DFT results

crystal, symmetry, method, result
TiAtCl2, Amm2, r2SCAN+U+rVV10, minimum Ti–Cl interatomic distance 2.42 angstrom; minimum Ti–At interatomic distance 2.89 angstrom
Ti4Co3Cu, Pmmm, r2SCAN, minimum Ti–Co interatomic distance 2.57 angstrom; minimum Ti–Cu interatomic distance 2.61 angstrom
La4YTe5, I4/m, r2SCAN+rVV10, minimum Y–Te interatomic distance 3.08 angstrom; minimum La–Te interatomic distance 3.21 angstrom
MnPt6Ag, P4/mmm, r2SCAN, minimum Mn–Pt interatomic distance 2.75 angstrom; Pt–Pt nearest-neighbor distance 2.75 angstrom; minimum Pt–Ag interatomic distance 2.78 angstrom
Ac4O2S3F2, P-3m1, r2SCAN, minimum Ac–F interatomic distance 2.47 angstrom; minimum Ac–O interatomic distance 2.47 angstrom; minimum Ac–S interatomic distance 3.17 angstrom
C2H8Mn2N2Se2, Pbca, r2SCAN+rVV10, minimum N–H interatomic distance 1.02 angstrom; minimum H–C interatomic distance 1.10 angstrom; minimum N–Mn interatomic distance 2.17 angstrom; minimum H–Se interatomic distance 2.46 angstrom
ordered LaI1.5Cl1.5, P-6, r2SCAN+rVV10, minimum La–Cl interatomic distance 2.96 angstrom; minimum La–I interatomic distance 3.30 angstrom
Sc2Te2S2O13, P-1, r2SCAN, minimum S–O interatomic distance 1.46 angstrom; minimum Te–O interatomic distance 1.82 angstrom; minimum Sc–O interatomic distance 1.94 angstrom